Simulation summary

Crystal; Space group; Case; Method; (0001) out-of-plane strain [%]
indium aluminum sulfide InAlS3; R3m, No. 160; +2.25% biaxial strain in the (0001) plane; r²SCAN+D3(BJ); -2.097
hafnium titanium vanadium nitride HfTiVN3; P3m1, No. 156; -0.8% biaxial strain in the (0001) plane; r2SCAN; 0.652